Simulation summary

5H-CaAlSi (space group P-6m2)
functional: r2SCAN
density: 2.37 g/cm³
energy above competing phases: -3 meV/atom
cohesive energy: 3.89 eV/atom
states at Fermi level: 0.36 per eV per atom

Li2SO4 (lithium sulphate) (space group Cmcm)
functional: r2SCAN
density: 2.69 g/cm³
energy above competing phases: 34 meV/atom
cohesive energy: 4.50 eV/atom
measured: Li2SO4 (P21/c): density = 2.22 g/cm³ (298 K)

PdNaPS4 (space group I4/mcm)
functional: PBE
density: 2.74 g/cm³
energy above competing phases: -25 meV/atom
cohesive energy: 3.51 eV/atom

Mn4Br5Cl5 (space group Cm)
functional: r2SCAN+rVV10
density: 3.79 g/cm³
energy above competing phases: 19 meV/atom
cohesive energy: 3.26 eV/atom

FeCoPt (space group P-3m1)
functional: r2SCAN
density: 13.05 g/cm³
energy above competing phases: 138 meV/atom
cohesive energy: 5.15 eV/atom
states at Fermi level: 0.71 per eV per atom

Mg2BeAsN (space group P4/mmm)
functional: r2SCAN
density: 3.73 g/cm³
states at Fermi level: 0.01 per eV per atom

NaInSnS4 (space group P4122)
functional: r2SCAN
density: 3.84 g/cm³
energy above competing phases: 46 meV/atom
cohesive energy: 3.46 eV/atom
measured: NaInSnS4 (hexagonal): density = 3.102 g/cm³ (X-ray density)

NaGe3P3 (space group Pmc21)
functional: r2SCAN+rVV10
density: 3.56 g/cm³
energy above competing phases: -21 meV/atom
cohesive energy: 3.64 eV/atom